We ran PBEsol+DMFT on VNbMoP3 (space group R3) and found that its electronic heat capacity coefficient γ is 9.114 mJ/(mol K²).